First-principles data

r2SCAN run on alpha-quartz silica [P3₂21, no. 154], Hf_{Si}–S_{O} finished: metastable (0/1-) acceptor level above the valence band = 6.34 eV
r2SCAN run on corundum (aluminum oxide), C_{Al}–Ti_{Al} (remark: C_Al–Ti_Al(0) has rearranged away from the named sites) finished: metastable (1+/0) donor level above the valence band = 2.95 eV
HSE06 run on cubic diamond (carbon), P_{C}–Cᵢ (remark: P_C–C_i(0) is lower with its parts further apart; the host may rearrange around P_C–C_i(-1)) finished: metastable (0/1-) acceptor level above the valence band = 2.08 eV, metastable (0/1-) acceptor level below the conduction band = 3.23 eV
r2SCAN run on HfO₂ (hafnia) [Pca2₁, no. 29], W_{Hf} center finished: metastable (1-/2-) double acceptor level above the valence band = 4.32 eV, metastable (2-/3-) triple acceptor level above the valence band = 4.25 eV
PBE0 run on rutile GeO2 [P42/mnm], N on O's site next to interstitial H (remark: N_O–H_i(+6) can rearrange into a lower defect; N_O–H_i(+6) may not be converged; the host may rearrange around N_O–H_i(+6)) finished: metastable (6+/5+) transition level above the valence band = 0.52 eV
HSE06 run on cubic gallium phosphide, Cd_{Ga}–Hᵢ finished: metastable (1-/2-) double acceptor level above the valence band = 1.56 eV, metastable (1-/2-) double acceptor level below the conduction band = 0.68 eV
HSE06 run on monoclinic zirconium dioxide [P2₁/c, no. 14], Hf_{Zr}–N_{O} finished: metastable (1+/0) donor level above the valence band = 1.74 eV, metastable (1+/0) donor level below the conduction band = 3.46 eV, metastable (0/1-) acceptor level above the valence band = 1.53 eV, metastable (0/1-) acceptor level below the conduction band = 3.68 eV
r2SCAN run on zinc-blende cadmium telluride, P_{Te}–V_{Cd} (remark: P_Te–v_Cd(+3) can rearrange into a lower defect; P_Te–v_Cd can rearrange into a lower defect) finished: metastable (3+/2+) triple donor level above the valence band = 0.25 eV
HSE06 run on hexagonal lanthana, V_{La}–V_{O} (remark: v_La–v_O(-5) may not be converged) finished: metastable (4-/5-) transition level above the valence band = 5.27 eV, metastable (4-/5-) transition level below the conduction band = 0.04 eV
PBE0 run on c-boron nitride, Si_{B} center finished: metastable (1+/0) donor level above the valence band = 6.21 eV, metastable (0/1-) acceptor level above the valence band = 6.01 eV
r2SCAN run on B4 zinc oxide, N_{O}–N_{O} finished: metastable (2+/1+) double donor level above the valence band = 0.87 eV, metastable (1+/0) donor level above the valence band = 1.01 eV, metastable (0/1-) acceptor level above the valence band = 0.40 eV
HSE06 run on InGaZnO₄ (IGZO) [P2/m, no. 10], V_{In}–Hᵢ, chemically ordered alloy (remark: the host may rearrange around v_In–H_i(0)) finished: metastable (0/1-) acceptor level above the valence band = 0.75 eV, metastable (0/1-) acceptor level below the conduction band = 2.23 eV